DFT results

## K3Cr2VSe6 (space group C2/m, monoclinic)
HSE results
theoretical bandgap energy: 1.45 eV

## Li3NiMn3O8 (space group P-1, triclinic)
HSE results
theoretical bandgap energy: 2.00 eV

## Nb3Au (space group P4/mmm), (110) surface, 9.5 Å film
r²SCAN results
theoretical bandgap energy: 0.00 eV
measured: bulk Nb3Au (A15, Pm-3n): band gap 0 eV (a metal, no gap)

## FePtNi10 (space group C2/m, monoclinic)
HISS results
theoretical bandgap energy: 0.00 eV

## LaEu2Pt3Pb3 (space group Amm2, orthorhombic)
r²SCAN results
theoretical bandgap energy: 0.00 eV

## ZnSe (space group R3m, rhombohedral), under biaxial strain of -2% in the (0001) plane
HSE results
theoretical bandgap energy: 2.39 eV
measured: ZnSe (F-43m): band gap 2.7 eV (p-type)

## (NH4)2RuCl6 (space group Fm-3m, cubic)
HSE results
theoretical bandgap energy: 1.64 eV

## ordered MoOI0.5Cl3.5 (space group P1, triclinic), under 1 GPa
HSE results
theoretical bandgap energy: 1.21 eV

## BaCoTeO6 (space group C2, monoclinic)
HSE results
theoretical bandgap energy: 3.14 eV

## SrPtBr6 (space group C2/c, monoclinic)
r2SCAN+rVV10 results
theoretical bandgap energy: 1.59 eV

## Cu2ZnSiS4 (space group Pc)
r2SCAN-L results
theoretical bandgap energy: 1.86 eV
measured: Cu2ZnSiS4 (β): optical gap 3.2 eV (powder, approximate, absorption edge of α/β mixture, diffuse reflectance)

## NaAlSe2 (space group I4/mcm, tetragonal)
WC results
theoretical bandgap energy: 2.15 eV